Simulation summary

Compound & Space group & Method & Volume [Å³ per atom] \\
\hline
SrLaO & C2/m & r²SCAN+rVV10 & 37 \\